{"compound": "rubidium praseodymium fluoride (RbPrF4)", "space_group": "No. 62", "method": "r²SCAN+rVV10", "remark": "4f moments left out", "magnetic moment per formula unit [μB]": 0.00}